Simulation summary

At the SevenNet-0+D3(BJ) (machine-learned potential) level, monoclinic Mg2Hg8SeS7Te2 (C2) shows a conventional cell volume of 1087 Å³, a number of formula units Z of 2 and a volume per atom of 27.17 Å³.
At the LDA level, ZnCd4S2Te3 (R3m) shows a conventional cell volume (hexagonal axes) of 836.6 Å³ and a number of formula units Z of 3.
According to r2SCAN, orthorhombic Ca2PN3 (Cmc21) has a conventional cell volume of 330.0 Å³, a number of atoms in the cell of 24 and a volume per atom of 13.75 Å³.
At the HSE06 level, tetragonal LaGa2Sb (P4/mmm) shows a conventional cell volume of 96.39 Å³ and a number of formula units Z of 1.
According to PET-OMat-S (machine-learned potential), tetragonal lanthanum carbide (I4/mmm) has a conventional cell volume (Z = 2) of 102.6 Å³.
According to PBEsol0, orthorhombic ordered KIn0.5Ga0.5H2 (Amm2) has a conventional cell volume (16 atoms) of 309.6 Å³.
According to HSE06+D3, monoclinic Mg7Ga8SnSe12S8 (Pc) has a conventional cell volume (72 atoms) of 1554 Å³.
According to r2SCAN, orthorhombic VFe2B4 (Immm) has a conventional cell volume of 111.4 Å³ and a number of formula units Z of 2.
According to r²SCAN+rVV10, LiScSeS (P3m1) has a conventional cell volume (4 atoms) of 83.08 Å³.
At the rev-vdW-DF2 level, orthorhombic Zn2PN3 (Cmc21) shows a conventional cell volume of 253.9 Å³ and a number of formula units Z of 4.
At the HSEsol level, monoclinic ordered In0.4Ga0.6P0.8Sb0.2 (Cm) shows a conventional cell volume (20 atoms) of 468.0 Å³ and a volume per atom of 23.40 Å³.
According to r²SCAN+U+rVV10, monoclinic thallium iron trichloride (TlFeCl3) (C2/m) has a conventional cell volume of 549.6 Å³ and a number of atoms in the cell of 20.